Simulation summary

r²SCAN predicts that Au/InAlP$_{2}$(110) has an interface energy per unit area of 0.55 J/m². r²SCAN predicts that LaRh$_{3}$/GaN(0001) has an interface energy per unit area of 1.05 J/m². r²SCAN gives TaNi$_{2}$Ga/GaN(0001) an interface energy per unit area of 1.86 J/m². r²SCAN gives Pd$_{2}$Ge/ZnTe(001) an interface energy per unit area of 0.96 J/m². r²SCAN predicts that FeB4 on 3C-SiC(001) has an interface energy per unit area of 2.19 J/m². r²SCAN gives TaPt2 on CdTe(001) an interface energy per unit area of 1.21 J/m². r²SCAN predicts that ScAu/Si(111) has an interface energy per unit area of 0.28 J/m². r²SCAN gives Zr2Ga on Ge(110) an interface energy per unit area of -0.29 J/m².